Simulation summary

With r²SCAN, we obtain for Fe2As2O7 in P1 a cell volume (Z = 1) of 165.4 Å³.

With PBEsol, we obtain for Rh2Pd3Pt3 in C222 a cell volume (Z = 2) of 231.0 Å³ and a volume per atom of 14.44 Å³.

Calculations on Sr2MgMoO6 in I4/m with HSE06 yield a cell volume (20 atoms) of 244.6 Å³.

With LDA, we obtain for Heusler TiPd2Sn a cell volume (16 atoms) of 252.6 Å³.

With r²SCAN+rVV10, we obtain for In24GeBi22Te in P-4m2 a cell volume (Z = 1) of 1792 Å³.

Calculations on Rh5Pd4 in I4/mmm with PBEsol yield a cell volume (18 atoms) of 251.3 Å³ and a volume per atom of 13.96 Å³.

With r²SCAN, we obtain for ZnZrO3 in R-3 a cell volume (hexagonal axes) of 349.8 Å³ and a number of atoms in the cell of 30.

With r²SCAN, we obtain for Ag4RuO5 in P4/mbm a cell volume (Z = 2) of 275.4 Å³ and a volume per atom of 13.77 Å³.

Calculations on HfSnGeSiO8 in Imm2 with PBEsol yield a cell volume (Z = 2) of 252.0 Å³.

With r²SCAN, we obtain for BaSr14Ca in P4/mmm a cell volume of 887.5 Å³, a number of formula units Z of 1 and a volume per atom of 55.47 Å³.

With MACE-MPA-0+D3(BJ) (machine-learned potential), we obtain for RbKZn2P2 in P-3m1 a cell volume of 150.5 Å³, a number of atoms in the cell of 6 and a volume per atom of 25.08 Å³.

Calculations on In4PAs3 in I-42m with r²SCAN yield a cell volume of 444.5 Å³, a number of atoms in the cell of 16 and a volume per atom of 27.78 Å³.

With SevenNet-0 (machine-learned potential), we obtain for Co2ZrSi2 in Fmmm a cell volume of 271.8 Å³ and a number of atoms in the cell of 20.

Calculations on Ba4SbBiO in I4mm with r²SCAN+D4 yield a cell volume of 518.2 Å³ and a number of atoms in the cell of 14.

Calculations on Rh3Al in I4/mmm with r²SCAN yield a cell volume of 109.3 Å³ and a number of atoms in the cell of 8.

Calculations on La2ZnGeN4 in P21/m with r²SCAN yield a cell volume of 224.3 Å³, a number of formula units Z of 2 and a volume per atom of 14.02 Å³.

With r²SCAN, we obtain for Ca3Zn3Hg in Imm2 a cell volume of 351.0 Å³ and a number of atoms in the cell of 14.

With r²SCAN, we obtain for Ga6C3N2 in R-3m a cell volume (hexagonal axes) of 399.4 Å³ and a number of formula units Z of 3.

Calculations on LuCuO3 in Pnma with HSE06 yield a cell volume (20 atoms) of 219.7 Å³.

Calculations on Mg7SnTe8 in F-43m with r²SCAN yield a cell volume of 2253 Å³ and a number of formula units Z of 4.

Calculations on SrCaW2Se6 in P4/mmm with PBEsol yield a cell volume (10 atoms) of 241.4 Å³ and a volume per atom of 24.14 Å³.

Calculations on MgCo6Si6 in P6/mmm with r²SCAN yield a cell volume of 151.0 Å³, a number of formula units Z of 1 and a volume per atom of 11.61 Å³.

With SG4, we obtain for In3BP4 in Amm2 a cell volume of 341.3 Å³ and a number of formula units Z of 2.

Calculations on Na2LiNb2O6 in R-3 with r²SCAN yield a cell volume (hexagonal axes, Z = 3) of 392.4 Å³.